DFT results

With rVV10, we obtain for CrBrI₂ (space group Cmcm) (remark: not the ground state) a unit-cell volume (16 atoms) of 526.3 Å³.